Simulation summary

Formula	Symmetry	Method	Result
Ru3Pd3Al5Sn	Cmm2	r2SCAN	cell volume V (24 atoms) 342.3 Å³
BaSrAl6	#38	BEEF-vdW	cell volume (16 atoms) 400.0 Å³
GeSiC	#156	PBE	volume of the conventional unit cell 85.84 Å³; number of formula units Z 2; volume per atom 14.31 Å³
Ba2ZnBi2	#72	PBEsol	volume of the conventional unit cell 727.2 Å³; number of atoms in the cell 20; volume per atom 36.36 Å³
ZrSiC2	#160	SevenNet-0 (machine-learned potential)	volume of the unit cell (hexagonal axes, 48 atoms) 641.0 Å³
NbSbF10	#2	r²SCAN+rVV10	unit cell volume (Z = 2) 340.3 Å³
Sr3Ag2Zn2Sb4	#164	optPBE-vdW	conventional cell volume (11 atoms) 318.6 Å³
VS2 (vanadium(IV) sulfide)	#205	PBEsol	volume of the unit cell (12 atoms) 189.9 Å³